Simulation summary

Cd2ZnTe3 [Cc, No. 9], tellurium antisite on the zinc site (Te_Zn)
functional: r2SCAN+rVV10 with HSE06 band edges
transition level above valence band (-1/-2): 1.39 eV
transition level below conduction band (-1/-2): 0.38 eV

LiBO2 [I-42d, No. 122], substitutional nitrogen impurity at the oxygen site (N_O)
functional: r2SCAN with HSE06 band edges
transition level above valence band (+2/+1): 1.39 eV
transition level below conduction band (+2/+1): 7.82 eV
transition level above valence band (+1/0): 1.66 eV
transition level below conduction band (+1/0): 7.56 eV
transition level above valence band (0/-1): 3.46 eV
transition level below conduction band (0/-1): 5.75 eV

SrC2O2N2 [R3c, No. 161], oxygen vacancy (V_O), Wyck. 18b, frac. coords. 0.17 0.42 0.54
functional: r2SCAN with HSE06 band edges
remark: further charges may be stable
transition level above valence band (+2/+1): 0.53 eV
transition level below conduction band (+2/+1): 4.85 eV
transition level above valence band (+1/0): 2.08 eV
transition level below conduction band (+1/0): 3.30 eV
transition level above valence band (0/-1): 4.83 eV
transition level below conduction band (0/-1): 0.55 eV

antiperovskite Sr3SnO [Pm-3m], N on Sn's site
functional: DFT-HSE06
transition level above valence band (+1/0): 0.16 eV
transition level below conduction band (+1/0): 0.00 eV

herzenbergite (SnS), substitutional fluorine impurity at the sulfur site (F_S)
functional: r2SCAN+rVV10 with HSE06 band edges
remark: further charges may be stable
transition level above valence band (+1/-1): 1.00 eV
transition level below conduction band (+1/-1): 0.18 eV

Hf3SiO8 [I-42m], interstitial Si
functional: r2SCAN with HSE06 band edges
transition level above valence band (+4/+2): 4.38 eV
transition level below conduction band (+4/+2): 1.93 eV
transition level above valence band (+2/0): 4.50 eV
transition level below conduction band (+2/0): 1.82 eV
transition level above valence band (0/-1): 4.57 eV
transition level below conduction band (0/-1): 1.74 eV

Ba4O3 [P-43m, No. 215], barium vacancy (V_Ba)
functional: r2SCAN+rVV10 with HSE06 band edges
remark: further charges may be stable
transition level above valence band (-1/-2): 0.36 eV
transition level below conduction band (-1/-2): 0.09 eV

4H-SiC, arsenic-beryllium pair (As_Si–Be_Si)
functional: DFT-HSE06
transition level above valence band (0/-1): 0.71 eV
transition level below conduction band (0/-1): 2.43 eV

MgCd2Se2S [Cmc21, No. 36], sulfur vacancy (V_S)
functional: r2SCAN+rVV10 with HSE06 band edges
remark: further charges may be stable
transition level above valence band (+2/0): 1.11 eV
transition level below conduction band (+2/0): 1.35 eV

Sb2S3 [P-1, No. 2], substitutional chlorine impurity at the sulfur site (Cl_S), crystallographic site 2i, (x, y, z) = (0.06, 0.09, 0.38)
functional: DFT-HSE06
remark: further charges may be stable
transition level above valence band (+1/-1): 1.59 eV
transition level below conduction band (+1/-1): 0.85 eV

parawollastonite (CaSiO3), oxygen vacancy (V_O), 4e (0.24, 0.63, 0.01)
functional: DD-RSH-CAM
transition level above valence band (+2/0): 5.19 eV
transition level below conduction band (+2/0): 3.93 eV
transition level above valence band (0/-1): 8.51 eV
transition level below conduction band (0/-1): 0.61 eV

ZrSiO4 [I41/amd, No. 141], oxygen vacancy (V_O)
functional: r2SCAN with HSE06 band edges
remark: further charges may be stable
transition level above valence band (+2/0): 3.24 eV
transition level below conduction band (+2/0): 3.21 eV
transition level above valence band (0/-1): 5.86 eV
transition level below conduction band (0/-1): 0.58 eV
transition level above valence band (-1/-2): 5.90 eV
transition level below conduction band (-1/-2): 0.54 eV

Dy3CuGeSe7 [P63], Ge vacancy
functional: r2SCAN with HSE06 band edges
remark: further charges may be stable; 4f levels left out
transition level above valence band (+2/+1): 0.65 eV
transition level below conduction band (+2/+1): 1.39 eV
transition level above valence band (-2/-4): 1.38 eV
transition level below conduction band (-2/-4): 0.66 eV

majindeite (Mg2Mo3O8), substitutional nitrogen impurity at the oxygen site (N_O), 2b position, fractional coordinates 1/3, 2/3, 0.82
functional: DFT-HSE06
transition level above valence band (+1/0): 0.72 eV
transition level below conduction band (+1/0): 1.18 eV
transition level above valence band (0/-1): 1.01 eV
transition level below conduction band (0/-1): 0.89 eV

cinnabar-type HgTe, substitutional promethium impurity at the mercury site (Pm_Hg)
functional: r2SCAN+rVV10 with HSE06 band edges
remark: further charges may be stable; 4f levels left out
transition level above valence band (+1/-1): 0.89 eV
transition level below conduction band (+1/-1): 0.07 eV

YSc3Se6 [P21/m, No. 11], interstitial hydrogen atom (H_i)
functional: DD-RSH-CAM
transition level above valence band (+1/0): 1.29 eV
transition level below conduction band (+1/0): 0.03 eV